Calculated properties

With r2SCAN+rVV10, we obtain for TiS2(0001) on InSe(0001) (P-6m2) a work per unit area to separate the interface into two free surfaces of 0.243 J/m2, a shortest nearest-neighbour distance across the interface of 3.45 Å and an interface dipole potential of 0.432 eV. With r2SCAN+rVV10, we obtain for Pnma BeAl2O4(100) on C2/c CaAl4O7(100) a work per unit area to separate the interface into two free surfaces of 2.04 J/m2, a shortest nearest-neighbour distance across the interface of 1.78 Å and an interface dipole potential of 0.995 eV. Calculations on Ir4Si5(001) on SrGa4(101) with r2SCAN+rVV10 yield a work per unit area to separate the interface into two free surfaces of 2.41 J/m2, a shortest nearest-neighbour distance across the interface of 2.54 Å and a Φ(Ir4Si5) − Φ(SrGa4) of 0.54 eV. With r2SCAN+rVV10, we obtain for YbPd(110) on HgCdTe2(100) [zincblende (110)] (remark: this method failed a lab check: work of separation) a work per unit area to separate the interface into two free surfaces of 1.65 J/m2. Calculations on Hf(0001) on Hf5Ge3(10-10) with r2SCAN+rVV10 yield a work per unit area to separate the interface into two free surfaces of 3.91 J/m2, a shortest nearest-neighbour distance across the interface of 2.79 Å and a Φ(Hf) − Φ(Hf5Ge3) of 0.84 eV. Calculations on TaSb2(001) on MgTe2O5(001) with r2SCAN+rVV10 (remark: this method failed a lab check: work of separation) yield a work per unit area to separate the interface into two free surfaces of 2.99 J/m2. With r2SCAN+rVV10, we obtain for Ta(110) on TaC(100) a work per unit area to separate the interface into two free surfaces of 4.42 J/m2, a shortest nearest-neighbour distance across the interface of 2.18 Å and a Φ(Ta) − Φ(TaC) of 1.36 eV. With r2SCAN+rVV10, we obtain for hexagonal GaN(11-20) on InGaN2(010) [wurtzite (10-10)] a work per unit area to separate the interface into two free surfaces of 1.98 J/m2, a shortest nearest-neighbour distance across the interface of 1.54 Å and an interface dipole potential of -0.27 eV. With r2SCAN+rVV10, we obtain for WSi2(101) on hexagonal MoTe2(0001) (remark: this method failed a lab check: work of separation) a work per unit area to separate the interface into two free surfaces of 0.304 J/m2. Calculations on TaB2(10-11) on Cu(110), lattice match 4 with r2SCAN+rVV10 yield a work per unit area to separate the interface into two free surfaces of 2.84 J/m2, a shortest nearest-neighbour distance across the interface of 2.03 Å and a Φ(TaB2) − Φ(Cu) of -0.0609 eV. With r2SCAN+rVV10, we obtain for Cu2GeTe3(010) on CuTe(001) a work per unit area to separate the interface into two free surfaces of 0.235 J/m2, a shortest nearest-neighbour distance across the interface of 3.44 Å and a Φ(Cu2GeTe3) − Φ(CuTe) of 0.0691 eV. Calculations on WSe2(0001) on CaF2(111) with r2SCAN+rVV10 yield a work per unit area to separate the interface into two free surfaces of 0.25 J/m2, a shortest nearest-neighbour distance across the interface of 3.18 Å and an interface dipole potential of 0.00 eV. With r2SCAN+rVV10, we obtain for Pnma Ni2Si(100) on Immm Rb2PtS2(001) (remark: this method failed a lab check: work of separation) a work per unit area to separate the interface into two free surfaces of 1.10 J/m2. With r2SCAN+rVV10, we obtain for TaC(100) on hexagonal C(0001) a work per unit area to separate the interface into two free surfaces of 0.52 J/m2, a shortest nearest-neighbour distance across the interface of 3.24 Å and a Φ(TaC) − Φ(C) of -0.68 eV. With r2SCAN+rVV10, we obtain for cubic CdS(110) on Ba3MgNb2O9(11-20) a work per unit area to separate the interface into two free surfaces of 0.930 J/m2, a shortest nearest-neighbour distance across the interface of 2.22 Å and an interface dipole potential of 0.943 eV. Calculations on P-6m2 WC(11-20) on I4/mcm Ba3SiO5(110) with r2SCAN+rVV10 (remark: this method failed a lab check: work of separation) yield a work per unit area to separate the interface into two free surfaces of 1.89 J/m2.